Simulation summary

orthorhombic HfTiW6 (#65) | PBEsol | cell volume V: 256.6 Å³ | number of formula units Z: 2
Al2SnO5 (Cmcm) | r2SCAN+rVV10 | unit cell volume: 347.8 Å³ | number of formula units Z: 4 | volume per atom: 10.87 Å³
Be2SbN3 (Cmc21) | HSE06 | unit cell volume (Z = 4): 229.4 Å³ | volume per atom: 9.560 Å³
trigonal S4Se2Sn2Ti (#156) | r2SCAN+D3(BJ) | cell volume V: 204.8 Å³ | number of atoms in the cell: 9
orthorhombic N4TaY3 (#65) | r2SCAN | unit cell volume (Z = 2): 211.7 Å³
tetragonal Al4NiPtRu2 (#99) | MACE-MPA-0 (machine-learned potential) | unit cell volume: 107.5 Å³ | number of atoms in the cell: 8
trigonal BInPSb (#156) | SevenNet-0 (machine-learned potential) | unit cell volume: 88.18 Å³ | number of formula units Z: 1
monoclinic BiCa4Cl2P (#10) | r2SCAN+D3(BJ)-ATM | cell volume: 221.9 Å³ | number of formula units Z: 1
triclinic K2Mn(SO4)2·2H2O (#2) | PBEsol | unit cell volume (38 atoms): 449.9 Å³ | volume per atom: 11.84 Å³
TaNbC2 (P-6) | PBEsol | conventional cell volume: 142.9 Å³ | number of formula units Z: 3
rhombohedral CoMn3Si4 (#146) | r2SCAN | unit cell volume (hexagonal axes): 276.0 Å³ | number of formula units Z: 3
triclinic Ag3S2SbSeTe (#1) | r2SCAN | unit cell volume (8 atoms): 214.7 Å³
Si (R-3m) | rev-vdW-DF2 | volume of the conventional unit cell (hexagonal axes): 132.9 Å³ | number of atoms in the cell: 9
rhombohedral Co2IrNiSi8 (#160) | GFN1-xTB (tight binding) | unit cell volume (hexagonal axes): 527.6 Å³ | number of atoms in the cell: 36
SrCd2Ga2 (I4/mmm) | r2SCAN | unit cell volume (Z = 2): 233.9 Å³
Hg2ZnO3 (Cmc21) | rMS-RPBEl | conventional cell volume (Z = 4): 386.7 Å³
orthorhombic Cs2Se5Th2 (#64) | r2SCAN+rVV10 | cell volume (36 atoms): 1165 Å³
hexagonal GeSi2Sn (#187) | PET-MAD-S 1.6 (machine-learned potential) | unit cell volume: 194.0 Å³ | number of formula units Z: 2
tetragonal Ba2PdSr2 (#123) | r2SCAN | cell volume (Z = 1): 250.3 Å³
orthorhombic Ba2O9SrTi3 (#38) | rigid-ion Morse (force field) (remark: doubtful) | volume of the unit cell: 377.2 Å³ | number of atoms in the cell: 30
monoclinic As6BIn5 (#6) | r2SCAN | cell volume: 309.1 Å³ | number of atoms in the cell: 12
tetragonal O4SiSn (#82) | PBE | cell volume V: 222.2 Å³ | number of formula units Z: 2
tetragonal AgAl5Ni4 (#123) | r2SCAN | unit cell volume: 126.1 Å³ | number of formula units Z: 1
BaNd2ZnO5 (I4/mcm) | r2SCAN | volume of the unit cell (36 atoms): 530.3 Å³
trigonal C3Ge2Mo3Sn2 (#156) | LDA | unit cell volume (Z = 1): 166.3 Å³
cubic CoFe14Pd (#221) | EAM (force field) | unit cell volume (16 atoms): 189.1 Å³ | volume per atom: 11.82 Å³
Sc2(SeO4)3 (P21/c) | r2SCAN | cell volume V (Z = 4): 1025 Å³
Mg2Ir2Zn (I4/mmm) | r2SCAN | volume of the conventional unit cell (10 atoms): 152.5 Å³
cubic Ni3PaS4 (#223) | r2SCAN | unit cell volume (16 atoms): 254.7 Å³
cubic DyIr2Zr3 (#227) | r2SCAN | volume of the conventional unit cell: 2052 Å³ | number of atoms in the cell: 96
hexagonal As4Be4K3 (#187) | r2SCAN | volume of the conventional unit cell: 269.2 Å³ | number of atoms in the cell: 11
FeIr2Co (Pmmn) | PBEsol | unit cell volume (Z = 2): 97.85 Å³